DFT results

## P in place of As at the interface of TiN(001) on In0.5Ga0.5As(001), 0.72×10¹⁴ per cm²
r²SCAN results
remark: the Fermi level reaches a band edge; an idealized interface; this method failed its lab check on Si and Ge
n-type SBH modulation by the interfacial dopant, relative to the undoped contact: 0.01 eV

## F as an interstitial at the interface of TiSi(010) on Si(110), 0.8×10¹⁴ per cm²
r²SCAN results
remark: another sort of site lies lower; an idealized interface; this method failed its lab check
n-type SBH modulation by the interfacial dopant, relative to the undoped contact: 0.05 eV